DFT results

mBEEF run on trigonal LiSrCuF₆ (P312, #149) finished: magnetic moment per formula unit = 2.00 μB